compound, source, cell volume
"AgGaSe2 (chalcopyrite, I-42d, Z = 4)", measured, "390.9 Å³, or 24.43 Å³ per atom"